First-principles data

- Cs2CuGeBr2Cl4 (#139): r²SCAN+rVV10 density 4.38 g/cm³, energy above competing phases 25 meV/atom, cohesive energy 3.21 eV/atom, states at Fermi level 0.13 per eV per atom
- ScNiBeN (#129): DFT-PBE density 4.77 g/cm³, energy above competing phases 210 meV/atom, cohesive energy 5.45 eV/atom, states at Fermi level 0.33 per eV per atom
- perovskite TlCrO3: DFT (r2SCAN) density 9.14 g/cm³, energy above competing phases 142 meV/atom, cohesive energy 4.41 eV/atom
- Tl2CdSiS4 (#121): r²SCAN+rVV10 density 5.84 g/cm³, energy above competing phases 14 meV/atom, cohesive energy 3.60 eV/atom
- LiFeF4 (Pnc2): DFT (r2SCAN) density 3.61 g/cm³, energy above competing phases 6 meV/atom, cohesive energy 4.43 eV/atom
- Rb2LaUSe4 (P2/m): DFT-PBE density 5.36 g/cm³, energy above competing phases 18 meV/atom, cohesive energy 4.32 eV/atom, states at Fermi level 0.43 per eV per atom
- MoO3·H2O (#4): r²SCAN+rVV10 density 3.86 g/cm³, cohesive energy 4.81 eV/atom; vs expt.: H2MoO4 (phase not stated): density 3.112 g/cm³
- Ga2GeSb2Te5 (#164): r²SCAN+rVV10 density 5.85 g/cm³, energy above competing phases 16 meV/atom, cohesive energy 3.04 eV/atom, states at Fermi level 0.00 per eV per atom
- Na5AgSb2 (#166): r²SCAN+rVV10 density 3.55 g/cm³, cohesive energy 2.26 eV/atom
- Ta2Ir (#194): DFT (r2SCAN) density 18.19 g/cm³, energy above competing phases 244 meV/atom, cohesive energy 8.01 eV/atom, states at Fermi level 0.73 per eV per atom
- SbCl (#11): r²SCAN+D4 density 4.08 g/cm³, energy above competing phases 135 meV/atom, states at Fermi level 0.01 per eV per atom
- LaScS3 (Pnma): DFT-PBE density 4.29 g/cm³, energy above competing phases 32 meV/atom, cohesive energy 5.57 eV/atom